[MACE-MPA-0 (machine-learned potential)] fluorite-type GeO2: unit-cell volume (12 atoms) = 111.9 Å³
[DFT (r2SCAN)] TaRhB (space group Pnma): unit-cell volume (12 atoms) = 146.5 Å³
[MS-B86bl] Ti2CuC (space group P63/mmc, hexagonal): unit-cell volume (8 atoms) = 103.6 Å³
[PET-OMat-S+D3(BJ) (machine-learned potential)] 2H-WSSe: unit-cell volume (Z = 2) = 112.4 Å³, volume per atom = 18.73 Å³
[DFT (r2SCAN)] InZr3N2 (space group P63/mmc, hexagonal): unit-cell volume (12 atoms) = 187.3 Å³
[DFT (r2SCAN)] CrMn2Co (space group Fm-3m): unit-cell volume = 203.2 Å³, number of formula units Z = 4
[hybrid DFT (HSE06)] Mg2HfS3O (space group Cm, monoclinic): unit-cell volume = 296.5 Å³, number of formula units Z = 2, volume per atom = 21.18 Å³
[DFT (r2SCAN)] Co7Fe2Si3O16 (space group R3m, rhombohedral): unit-cell volume (hexagonal axes) = 820.7 Å³, number of formula units Z = 3, volume per atom = 9.770 Å³